- LiSi8 (P-6m2): r²SCAN net magnetic moment 0.00 μB/formula unit